Simulation summary

| Compound | Space group | Functional | Magnetic moment [μB/formula unit] |
|---|---|---|---|
| stannite Cu2ZnGeTe4 | - | r2SCAN meta-GGA | 0.00 |
| CrNbS4 | P2/m | r²SCAN+rVV10 | 0.00 |